{"compound": "amorphous Zr72Ta28 oxide", "method": "r2SCAN+rVV10", "remark": "a learned potential made the glass; this method failed its lab check; its conductivities tend to be low", "AF thermal conductivity at 300 K [W/(m·K)]": 0.934, "thermal diffusivity a (T = 300 K) [mm²/s]": 0.381}
{"compound": "amorphous Si₀.₇₅Sr₀.₂₅O₀.₄₃₃N₀.₈₇₈", "method": "r2SCAN+rVV10", "remark": "a learned potential made the glass; this method failed its lab check; its conductivities tend to be low", "AF thermal conductivity at 300 K [W/(m·K)]": 0.806, "thermal diffusivity a (T = 300 K) [mm²/s]": 0.416}
{"compound": "amorphous (La₂O₃)₀.₆₅(Al₂O₃)₀.₃₅", "method": "r2SCAN+rVV10", "remark": "a learned potential made the glass; this method failed its lab check; its conductivities tend to be low", "AF thermal conductivity at 300 K [W/(m·K)]": 0.734, "thermal diffusivity a (T = 300 K) [mm²/s]": 0.346}
{"compound": "amorphous (SiO₂)₀.₅₉₄(La₂O₃)₀.₁₄₃(MgO)₀.₂₆₃", "method": "r2SCAN+rVV10", "remark": "a learned potential made the glass; this method failed its lab check; its conductivities tend to be low", "AF thermal conductivity at 300 K [W/(m·K)]": 0.734, "thermal diffusivity a (T = 300 K) [mm²/s]": 0.355}